Simulation summary

DFT (r2SCAN) gives a disordered solid solution of Nb0.25Au0.75 (space group #229) (remark: The cell didn't keep the structure that is given, since it was strained by 20%, so its values are those of a distorted form) a bond length ⟨Nb–Nb⟩ of 2.89 Å, an average length of the niobium–gold bonds in this structure of 2.91 Å and a bond length ⟨Au–Au⟩ of 2.93 Å.